Simulation summary

According to r²SCAN+SOC, AtO6PtRb in P312, trigonal has a spin splitting of the valence band of 110 meV and a spin-orbit-induced spin splitting in the conduction band of 260 meV.
According to r²SCAN+SOC, N6Sc5Y in C2/m, monoclinic has a spin splitting of the valence band of 0.00 meV, a coefficient α of the SOC-induced valence-band spin splitting of 0.00 eV Å, a spin-orbit-induced spin splitting in the conduction band of 0.00 meV and a conduction-band spin-splitting coefficient α of 0.00 eV Å.